Crystal	Space group	Functional	Result
Ni5PdS4	C2	r2SCAN meta-GGA	unit cell volume 276.6 Å³; number of atoms in the cell 20
orthorhombic Li13Cr5O18	Fddd	r²SCAN+U+rVV10	unit cell volume (288 atoms) 2344 Å³
ZrHfO4	P21	DFT-LDA	unit cell volume (12 atoms) 134.5 Å³
tetragonal La2Pt3MnSi4	P-4m2	r2SCAN meta-GGA	unit cell volume 183.7 Å³; number of atoms in the cell 10
triclinic Ti4Ta2Nb5	P-1	r2SCAN meta-GGA	unit cell volume 194.8 Å³; number of formula units Z 1
monoclinic Ca4Rh2Zn3	C2/m	r2SCAN meta-GGA	unit cell volume 418.7 Å³; number of atoms in the cell 18
pyrochlore Lu2Ti2O7	Fd-3m	MACE-MPA-0 (machine-learned potential)	unit cell volume 1010 Å³; number of formula units Z 8
orthorhombic Ir2GaB	Cmcm	r2SCAN meta-GGA	unit cell volume (Z = 4) 198.1 Å³
tetragonal FrNa2AsS4	I-42m	r2SCAN meta-GGA	unit cell volume 466.9 Å³; number of atoms in the cell 16
rhombohedral Ca2Pt3Rh	R-3m	mBEEF	unit cell volume (hexagonal axes, 18 atoms) 325.3 Å³
Na2SrSiSe4	I-42m	r2SCAN meta-GGA	unit cell volume (16 atoms) 431.4 Å³
tetragonal NbNiCuAl	I-4m2	HSE06 hybrid DFT	unit cell volume 108.3 Å³; number of atoms in the cell 8